Calculated properties

Task: estimate the r2SCAN meta-GGA result for V4MoRh5 (P4/mmm).
Answer: magnetic moment 0.00 μ_B/atom

Q: What does HSE06 hybrid DFT give for NbNi2Cu (P4/mmm) (in the NbIr2Cu lattice)?
A: The magnetic moment is 0.55 μ_B/atom.